Calculated properties

Within r²SCAN+U+rVV10, Rb3LiCu2Br8 (C2/m, No. 12) is found to have a field gradient Vzz (Li) of -0.119 ×10²¹ V/m², a field gradient's asymmetry (Li) of 0.01, a quadrupole coupling size (Li) of 0.115 MHz, a highest NQR line (Li) of 0.057 MHz, a field gradient Vzz (Cu) of -16.4 ×10²¹ V/m² and a field gradient's asymmetry (Cu) of 0.34. Within r²SCAN+rVV10, Tl3CrSe3 (P21/m, No. 11) is found to have a field gradient Vzz (Cr) of -1.03 ×10²¹ V/m², a field gradient's asymmetry (Cr) of 0.83, a quadrupole coupling size (Cr) of 3.75 MHz and a highest NQR line (Cr) of 2.08 MHz. Within r²SCAN+U, CaCr2O4 (Fd-3m) is found to have a field gradient Vzz (Ca) of 0.00 ×10²¹ V/m², a field gradient Vzz (Cr) of -2.76 ×10²¹ V/m², a field gradient's asymmetry (Cr) of 0.00, a quadrupole coupling size (Cr) of 10.0 MHz, a highest NQR line (Cr) of 5.01 MHz and a field gradient Vzz (O) of -4.42 ×10²¹ V/m². Within r2SCAN meta-GGA, HfW2Fe9 (R-3m, No. 166) is found to have a field gradient Vzz (Hf) of 19.2 ×10²¹ V/m², a field gradient's asymmetry (Hf) of 0.00, a quadrupole coupling size (Hf) of 1561 MHz, a highest NQR line (Hf) of 334 MHz, a field gradient Vzz (W) of 11.2 ×10²¹ V/m² and a field gradient's asymmetry (W) of 0.00. Within r²SCAN+rVV10, Ba2Rh (P-3m1, No. 164) is found to have a field gradient Vzz (Ba) of 4.07 ×10²¹ V/m², a field gradient's asymmetry (Ba) of 0.00, a quadrupole coupling size (Ba) of 23.2 MHz, a highest NQR line (Ba) of 11.6 MHz, a field gradient Vzz (Rh) of -2.80 ×10²¹ V/m² and a field gradient's asymmetry (Rh) of 0.00. Within r2SCAN meta-GGA, MgAg4Sn (C2/m, No. 12) is found to have a field gradient Vzz (Mg) of 0.40 ×10²¹ V/m², a field gradient's asymmetry (Mg) of 0.96, a quadrupole coupling size (Mg) of 1.90 MHz, a highest NQR line (Mg) of 0.506 MHz, a field gradient Vzz (Sn) of 3.67 ×10²¹ V/m² and a field gradient's asymmetry (Sn) of 0.94. Within r2SCAN meta-GGA, Ca2Rh2As (C2/c, No. 15) is found to have a field gradient Vzz (Ca) of 3.72 ×10²¹ V/m², a field gradient's asymmetry (Ca) of 0.85, a quadrupole coupling size (Ca) of 3.67 MHz, a highest NQR line (Ca) of 0.725 MHz, a field gradient Vzz (Rh) of -12.1 ×10²¹ V/m² and a field gradient's asymmetry (Rh) of 0.51. Within r2SCAN meta-GGA, MnFe3Al2 (Cmmm, No. 65) is found to have a field gradient Vzz (Mn) of -4.13 ×10²¹ V/m², a field gradient's asymmetry (Mn) of 0.63, a quadrupole coupling size (Mn) of 33.0 MHz, a highest NQR line (Mn) of 9.28 MHz, a field gradient Vzz (Al) of -0.94 ×10²¹ V/m² and a field gradient's asymmetry (Al) of 0.06. UPuN2 (R-3m, No. 166) was studied in r2SCAN meta-GGA, where its field gradient Vzz (N) equals -0.11 ×10²¹ V/m², its field gradient's asymmetry (N) equals 0.00, its quadrupole coupling size (N) equals 0.054 MHz and its highest NQR line (N) equals 0.040 MHz. Within r2SCAN meta-GGA, CaPd6In6 (Immm, No. 71) is found to have a field gradient Vzz (Ca) of -1.17 ×10²¹ V/m², a field gradient's asymmetry (Ca) of 0.14, a quadrupole coupling size (Ca) of 1.15 MHz and a highest NQR line (Ca) of 0.247 MHz. C9H14AgN3O5 (P-1) was studied in r²SCAN+rVV10, where its field gradient Vzz (Ag) equals -23.9 ×10²¹ V/m² and its field gradient's asymmetry (Ag) equals 0.32. Within r²SCAN+rVV10, TlLaCdCl6 (P-31c) is found to have a field gradient Vzz (Tl) of 0.75 ×10²¹ V/m², a field gradient's asymmetry (Tl) of 0.00, a field gradient Vzz (La) of 3.18 ×10²¹ V/m², a field gradient's asymmetry (La) of 0.00, a quadrupole coupling size (La) of 15.9 MHz and a highest NQR line (La) of 3.40 MHz. Within r²SCAN+rVV10, Hf2TiTe4 (C2/m, No. 12) is found to have a field gradient Vzz (Hf) of -10.1 ×10²¹ V/m², a field gradient's asymmetry (Hf) of 0.16, a quadrupole coupling size (Hf) of 827 MHz, a highest NQR line (Hf) of 177 MHz, a field gradient Vzz (Ti) of -3.26 ×10²¹ V/m² and a field gradient's asymmetry (Ti) of 0.07. Within r²SCAN+rVV10, Rb2KCdCl5 (Immm) is found to have a field gradient Vzz (Rb) of -3.55 ×10²¹ V/m², a field gradient's asymmetry (Rb) of 0.00, a quadrupole coupling size (Rb) of 11.5 MHz, a highest NQR line (Rb) of 5.73 MHz, a field gradient Vzz (K) of 0.82 ×10²¹ V/m² and a field gradient's asymmetry (K) of 0.86. Within r²SCAN+rVV10, Ba2UTe4 (Pbam, No. 55) is found to have a field gradient Vzz (Ba) of -5.25 ×10²¹ V/m², a field gradient's asymmetry (Ba) of 0.62, a quadrupole coupling size (Ba) of 30.0 MHz and a highest NQR line (Ba) of 15.9 MHz. CH3O3 (P21/c) was studied in r²SCAN+rVV10, where its field gradient Vzz (C) equals 3.66 ×10²¹ V/m² and its field gradient's asymmetry (C) equals 0.47. Within r²SCAN+U, Na2Cu(SO4)2·6H2O (P21/c) is found to have a field gradient Vzz (Na) of 0.96 ×10²¹ V/m², a field gradient's asymmetry (Na) of 0.96, a quadrupole coupling size (Na) of 2.42 MHz, a highest NQR line (Na) of 1.39 MHz, a field gradient Vzz (Cu) of -20.9 ×10²¹ V/m² and a field gradient's asymmetry (Cu) of 0.25. Within r2SCAN meta-GGA, Ba2Ag7Ga2 (C2/m, No. 12) is found to have a field gradient Vzz (Ba) of 14.2 ×10²¹ V/m², a field gradient's asymmetry (Ba) of 0.30, a quadrupole coupling size (Ba) of 80.9 MHz, a highest NQR line (Ba) of 41.1 MHz, a field gradient Vzz (Ga) of -4.06 ×10²¹ V/m² and a field gradient's asymmetry (Ga) of 0.52. Within r2SCAN meta-GGA, La3Al2Si2 (C2/m, No. 12) is found to have a field gradient Vzz (Al) of 0.35 ×10²¹ V/m², a field gradient's asymmetry (Al) of 0.70, a quadrupole coupling size (Al) of 1.26 MHz, a highest NQR line (Al) of 0.350 MHz, a field gradient Vzz (Si) of 2.77 ×10²¹ V/m² and a field gradient's asymmetry (Si) of 0.86. Within r²SCAN+rVV10, Y2AgAuS4 (P-6m2) is found to have a field gradient Vzz (Ag) of -23.2 ×10²¹ V/m², a field gradient's asymmetry (Ag) of 0.00, a field gradient Vzz (Y) of 2.23 ×10²¹ V/m² and a field gradient's asymmetry (Y) of 0.00. Within r2SCAN meta-GGA, AgCo5S8 (F-43m) is found to have a field gradient Vzz (Ag) of 0.00 ×10²¹ V/m². Within r2SCAN meta-GGA, Sr3NiGa2 (Pnma, No. 62) is found to have a field gradient Vzz (Ni) of -2.39 ×10²¹ V/m², a field gradient's asymmetry (Ni) of 0.88, a quadrupole coupling size (Ni) of 9.36 MHz and a highest NQR line (Ni) of 5.25 MHz. Within r²SCAN+U, Ba2LaCr2TaO8 (P4/mmm, No. 123) is found to have a field gradient Vzz (Ta) of -26.3 ×10²¹ V/m², a field gradient's asymmetry (Ta) of 0.00, a quadrupole coupling size (Ta) of 2013 MHz and a highest NQR line (Ta) of 431 MHz. Within r²SCAN+U, SrNi2(PO4)2 (R-3, No. 148) is found to have a field gradient Vzz (Sr) of 4.92 ×10²¹ V/m², a field gradient's asymmetry (Sr) of 0.00, a quadrupole coupling size (Sr) of 36.3 MHz, a highest NQR line (Sr) of 6.04 MHz, a field gradient Vzz (Ni) of 0.18 ×10²¹ V/m² and a field gradient's asymmetry (Ni) of 0.00. TiTaNi3 (C2/m) was studied in r2SCAN meta-GGA, where its field gradient Vzz (Ti) equals 1.54 ×10²¹ V/m², its field gradient's asymmetry (Ti) equals 0.30, its quadrupole coupling size (Ti) equals 9.17 MHz, its highest NQR line (Ti) equals 1.95 MHz, its field gradient Vzz (Ta) equals 7.87 ×10²¹ V/m² and its field gradient's asymmetry (Ta) equals 0.70. Within r²SCAN+U, Cs2CeBr5 (Pnma) is found to have a field gradient Vzz (Cs) of 3.22 ×10²¹ V/m², a field gradient's asymmetry (Cs) of 0.82, a quadrupole coupling size (Cs) of 0.267 MHz and a highest NQR line (Cs) of 0.053 MHz. Within r2SCAN meta-GGA, YNi3Ga2 (Cmmm, No. 65) is found to have a field gradient Vzz (Y) of 8.54 ×10²¹ V/m², a field gradient's asymmetry (Y) of 0.14, a field gradient Vzz (Ga) of 6.72 ×10²¹ V/m², a field gradient's asymmetry (Ga) of 0.40, a quadrupole coupling size (Ga) of 27.8 MHz and a highest NQR line (Ga) of 14.3 MHz. Within r2SCAN meta-GGA, Sr2Ir2Zn3Ga (Cm, No. 8) is found to have a field gradient Vzz (Ga) of 7.22 ×10²¹ V/m², a field gradient's asymmetry (Ga) of 0.21, a quadrupole coupling size (Ga) of 29.9 MHz and a highest NQR line (Ga) of 15.0 MHz. Within r2SCAN meta-GGA, Sc2CoAg (P4/mmm, No. 123) is found to have a field gradient Vzz (Sc) of 0.15 ×10²¹ V/m², a field gradient's asymmetry (Sc) of 0.00, a quadrupole coupling size (Sc) of 0.790 MHz, a highest NQR line (Sc) of 0.169 MHz, a field gradient Vzz (Co) of 1.01 ×10²¹ V/m² and a field gradient's asymmetry (Co) of 0.00. Mg3Pd2 (R-3) was studied in r2SCAN meta-GGA, where its field gradient Vzz (Pd) equals -5.63 ×10²¹ V/m², its field gradient's asymmetry (Pd) equals 0.47, its quadrupole coupling size (Pd) equals 89.8 MHz and its highest NQR line (Pd) equals 25.9 MHz. Within r2SCAN meta-GGA, RbMnRuAs2 (I-4m2, No. 119) is found to have a field gradient Vzz (As) of 3.59 ×10²¹ V/m², a field gradient's asymmetry (As) of 0.64, a quadrupole coupling size (As) of 27.0 MHz and a highest NQR line (As) of 14.4 MHz. Within r2SCAN meta-GGA, C15 EuIr2 is found to have a field gradient Vzz (Eu) of 0.00 ×10²¹ V/m².